Simulation summary

AgOsO4 (space group I-4, No. 82)
functional: OFR2
remark: another spin order may be lower
net magnetic moment: 0.90 μB per formula unit

PtMnS4 (space group P2/m, No. 10)
functional: SCAN+rVV10
remark: another spin order may be lower
net moment per formula unit: 3.0 μB

RuMg3O6 (space group R-3, No. 148)
functional: r²SCAN
magnetic moment per formula unit: 2.0 μB

PrN (space group Fm-3m)
functional: r²SCAN
remark: doubtful: the cell isn't fully relaxed; other calculations of this phase find no net moment
total spin moment: 1.96 μB per formula unit

HfBi2NiO6 (space group R3, No. 146)
functional: PBE+U
remark: other calculations of this phase find no net moment
net magnetisation per formula unit: 2.0 μ_B

Sn3VSe8 (space group P-3m1, No. 164)
functional: rev-vdW-DF2
remark: another spin order may be lower
net magnetic moment: 1.15 μB/formula unit

IrO2H (space group Pmn21, No. 31)
functional: r²SCAN+U
magnetic moment: 0.00 μB/formula unit

SnTl4Se3S (space group Cc, No. 9)
functional: r²SCAN+rVV10
magnetic moment: 0.00 μB per formula unit

VHfO4 (space group Pmc21, No. 26)
functional: optB86b-vdW
remark: another spin order may be lower
total magnetic moment per formula unit: 1.00 μB

W3Re2Si3C (space group P63/mcm)
functional: r²SCAN
net magnetic moment: 0.00 μB/formula unit

SrCa3O6 (space group P4/nmm, No. 129)
functional: r²SCAN+rVV10
net magnetic moment: 0.00 μB per formula unit

Zr4Cu3N4S4 (space group R-3m, No. 166)
functional: r²SCAN
magnetic moment: 0.00 μB per formula unit

Be7C2N2 (space group R3m)
functional: r²SCAN
total magnetic moment: 0.00 μB per formula unit

Sr24Sb7B8O24P (space group P-3m1, No. 164)
functional: r²SCAN
net moment per formula unit: 0.00 μB

Ti8O2N3 (space group C2/m, No. 12)
functional: r²SCAN
magnetic moment per formula unit: 0.00 μB

Ni4CsAs2 (space group P63/mmc, No. 194)
functional: r²SCAN
net moment per formula unit: 0.00 μB